Computed values

ZrCu2Zn (Fm-3m, No. 225) / r²SCAN / slope of ω(P) for the highest-energy phonon: 2.8 cm-1/GPa / Grüneisen constant of the highest-frequency vibration: 1.70 / minimum mode Grüneisen parameter γ_min (ω ≥ 50 cm-1): 1.7 / B: 136 GPa
β-NiAl / r²SCAN / slope of ω(P) for the highest-energy phonon: 3.4 cm-1/GPa / Grüneisen constant of the highest-frequency vibration: 1.93 / minimum mode Grüneisen parameter γ_min (ω ≥ 50 cm-1): 1.93 / B: 177 GPa [experiment: bulk modulus 166 GPa]
HfSi2O6 (C2/c, No. 15) / r²SCAN / slope of ω(P) for the highest-energy phonon: 6.4 cm-1/GPa / Grüneisen constant of the highest-frequency vibration: 0.60 / minimum mode Grüneisen parameter γ_min (ω ≥ 50 cm-1): -2.6 / B: 105 GPa
BiCuO3 (Pnma, No. 62) / r²SCAN / slope of ω(P) for the highest-energy phonon: 7.7 cm-1/GPa / Grüneisen constant of the highest-frequency vibration: 0.48 / minimum mode Grüneisen parameter γ_min (ω ≥ 50 cm-1): -0.6 / B: 43 GPa
BaHf(BO3)2 (R-3c) / r²SCAN / slope of ω(P) for the highest-energy phonon: 7.2 cm-1/GPa / Grüneisen constant of the highest-frequency vibration: 0.50 / minimum mode Grüneisen parameter γ_min (ω ≥ 50 cm-1): -3.3 / B: 88 GPa
Ca2MgO3 (P-3m1, No. 164) / r²SCAN / slope of ω(P) for the highest-energy phonon: 4.6 cm-1/GPa / Grüneisen constant of the highest-frequency vibration: 1.03 / minimum mode Grüneisen parameter γ_min (ω ≥ 50 cm-1): 1.03 / B: 129 GPa
Ca3AlAs3 (Pnma, No. 62) / r²SCAN / slope of ω(P) for the highest-energy phonon: 5.1 cm-1/GPa / Grüneisen constant of the highest-frequency vibration: 0.71 / minimum mode Grüneisen parameter γ_min (ω ≥ 50 cm-1): 0.3 / B: 49 GPa
Bi2O2(SO3) (P1, No. 1) / r²SCAN / slope of ω(P) for the highest-energy phonon: -5.8 cm-1/GPa / Grüneisen constant of the highest-frequency vibration: -0.27 / minimum mode Grüneisen parameter γ_min (ω ≥ 50 cm-1): -1.07 / B: 47 GPa
Pd3In (Pm-3m, No. 221) / r²SCAN / slope of ω(P) for the highest-energy phonon: 3.3 cm-1/GPa / Grüneisen constant of the highest-frequency vibration: 2.70 / minimum mode Grüneisen parameter γ_min (ω ≥ 50 cm-1): 2.7 / B: 160 GPa
BaHf(AsO4)2 (C2/m) / r²SCAN / slope of ω(P) for the highest-energy phonon: 1.1 cm-1/GPa / Grüneisen constant of the highest-frequency vibration: 0.05 / minimum mode Grüneisen parameter γ_min (ω ≥ 50 cm-1): -0.8 / B: 44 GPa
YMgAg (P-62m, No. 189) / r²SCAN / slope of ω(P) for the highest-energy phonon: 6.8 cm-1/GPa / Grüneisen constant of the highest-frequency vibration: 1.65 / minimum mode Grüneisen parameter γ_min (ω ≥ 50 cm-1): 1.1 / B: 62 GPa
Y3Ag3TeS8 (R-3m, No. 166) / r²SCAN / slope of ω(P) for the highest-energy phonon: 5.5 cm-1/GPa / Grüneisen constant of the highest-frequency vibration: 1.07 / minimum mode Grüneisen parameter γ_min (ω ≥ 50 cm-1): -0.1 / B: 57 GPa